Calculated properties

MnIn2SeS3 in P1, triclinic by r2SCAN+rVV10 => phonon entropy Sph(50 K) 35.7 J/(mol K), phonon entropy Sph(100 K) 89.6 J/(mol K), phonon entropy Sph(200 K) 177.8 J/(mol K), phonon entropy Sph(298 K) 239.4 J/(mol K), phonon entropy Sph(600 K) 356.3 J/(mol K), phonon entropy Sph(1000 K) 443.8 J/(mol K)
HfV2Ga4 in I4/mmm, tetragonal by r2SCAN => phonon entropy Sph(50 K) 16.8 J/(mol K), phonon entropy Sph(100 K) 65.1 J/(mol K), phonon entropy Sph(200 K) 153.3 J/(mol K), phonon entropy Sph(298 K) 215.6 J/(mol K), phonon entropy Sph(600 K) 333.2 J/(mol K), phonon entropy Sph(1000 K) 421.4 J/(mol K)
LaZrF7 in P21, monoclinic by r2SCAN => phonon entropy Sph(50 K) 27.9 J/(mol K), phonon entropy Sph(100 K) 85.5 J/(mol K), phonon entropy Sph(200 K) 185.4 J/(mol K), phonon entropy Sph(298 K) 258.3 J/(mol K), phonon entropy Sph(600 K) 403.2 J/(mol K), phonon entropy Sph(1000 K) 514.8 J/(mol K)
SrMn2P2 in I4/mmm, tetragonal by r2SCAN => phonon entropy Sph(50 K) 15.5 J/(mol K), phonon entropy Sph(100 K) 50.0 J/(mol K), phonon entropy Sph(200 K) 111.5 J/(mol K), phonon entropy Sph(298 K) 155.5 J/(mol K), phonon entropy Sph(600 K) 239.0 J/(mol K), phonon entropy Sph(1000 K) 302.0 J/(mol K)
Ba2BeP2 in Ibam, orthorhombic by r2SCAN+rVV10 => phonon entropy Sph(50 K) 23.0 J/(mol K), phonon entropy Sph(100 K) 61.0 J/(mol K), phonon entropy Sph(200 K) 121.5 J/(mol K), phonon entropy Sph(298 K) 164.5 J/(mol K), phonon entropy Sph(600 K) 247.0 J/(mol K), phonon entropy Sph(1000 K) 310.0 J/(mol K)
BiGaTeO6 in P312 by r2SCAN => phonon entropy Sph(50 K) 16.2 J/(mol K), phonon entropy Sph(100 K) 50.4 J/(mol K), phonon entropy Sph(200 K) 119.7 J/(mol K), phonon entropy Sph(298 K) 180.9 J/(mol K), phonon entropy Sph(600 K) 315.0 J/(mol K), phonon entropy Sph(1000 K) 423.9 J/(mol K)
TaS3 in P21/m, monoclinic by r2SCAN+rVV10 => phonon entropy Sph(50 K) 7.2 J/(mol K), phonon entropy Sph(100 K) 26.0 J/(mol K), phonon entropy Sph(200 K) 67.6 J/(mol K), phonon entropy Sph(298 K) 100.8 J/(mol K), phonon entropy Sph(600 K) 165.6 J/(mol K), phonon entropy Sph(1000 K) 215.6 J/(mol K)
TaIr7 in Fm-3m by r2SCAN => phonon entropy Sph(50 K) 23.2 J/(mol K), phonon entropy Sph(100 K) 95.2 J/(mol K), phonon entropy Sph(200 K) 209.6 J/(mol K), phonon entropy Sph(298 K) 284.8 J/(mol K), phonon entropy Sph(600 K) 421.6 J/(mol K), phonon entropy Sph(1000 K) 522.4 J/(mol K)